First-principles data

Compound  Space group  Case  Functional  Remark  Result
Cu2CdGeTe4(001)/InP(110)  -  -  r2SCAN+rVV10 with HSE06 band edges  -  valence offset (film less substrate) 0.80 eV; conduction offset (film less substrate) -0.05 eV
CdI2-type VI2  P-3m1  -1.5% [1-100] uniaxial strain  MACE-MPA-0+D3(BJ) (machine-learned potential)  -  lowest optical phonon at the zone centre (negative if imaginary) 96.25 cm⁻¹
orthorhombic Ba3Te2Se  Immm  holes  HSE06 + SOC  -  highest power factor over relaxation time (with a coefficient of at least 100 microvolt per K, 300 K) 6.7 ×10¹⁰ W/(m K² s)
TaSb2(10-1)/BeS(110) interface  -  -  r2SCAN+rVV10 with HSE06 band edges  this method failed a lab check: a barrier's change between two metals on one substrate  electron barrier 1.89 eV; hole barrier 2.19 eV
rhombohedral SrCu  R-3m  -  r²SCAN  doubtful  mean Fermi velocity 4.668 10⁵ m/s
tetragonal SrLaMg2Rh  P4/mmm  -  r²SCAN  -  absorption of a small sphere in water (400 to 700 nm) 23 μm²/μm³; absorption of a small sphere in water (700 to 1350 nm) 10 μm²/μm³
orthorhombic CaYFe2O6  Pmn21  -  r2SCAN+U  -  mean electron effective mass 0.89 electron masses
monoclinic LiBaPu2Br8  P2/m  -  r2SCAN+rVV10  -  formation energy -1.98 eV per atom